Computed values

Task: estimate the DFT-r2SCAN result for trigonal Pb₃Y₂MoO₉ (P3̄m1, no. 164).
Answer: volume of the conventional unit cell 227.0 Å³ and number of formula units Z 1